DFT results

Task: estimate the diffusion Monte Carlo on cohesion (with LDA's fixed nodes) result for K2Zr(BO3)2 in R-3m.
Answer: DMC cohesive energy 6.21 eV atom⁻¹